Simulation summary

Na3SnS3 [C2/m, monoclinic] by r2SCAN+rVV10 → density 2.64 g/cm³, energy above competing phases 101 meV/atom, cohesive energy 3.31 eV/atom
rhombohedral ScCuO2 by DFT-PBEsol → lowest optical phonon at the zone centre (negative if imaginary) 134.7 cm⁻¹, lattice thermal conductivity across the c axis at 300 K 15.38 W/(m K)
LiPdGa [F-43m, cubic] by r2SCAN, from the optical spectrum → plasma energy of the free electrons 6.69 eV
AgHg3SbO6 [R-3c, rhombohedral] by r2SCAN, harmonic → ratio of the lowest phonon gap's upper edge to its lower (1 if there is no gap) by r2SCAN 1.2, top of the phonon spectrum by r2SCAN 677 cm⁻¹, lowest optical phonon at Γ (negative if imaginary) by r2SCAN 27 cm⁻¹, mean frequency of Sb's vibrations by r2SCAN 227 cm⁻¹, root-mean-square displacement of Sb along one axis at 298 K by r2SCAN 0.083 Å, root-mean-square displacement of Sb along one axis at 0 K by r2SCAN 0.032 Å